{"formula": "tetragonal Ti2Ga2Al5 (001)", "sg": "I4/mmm, no. 139", "xc": "the study of adsorption in HSE06+D4 (starting from r2SCAN's structures)", "HSE06-D4 Ead of Cl [eV]": -1.23}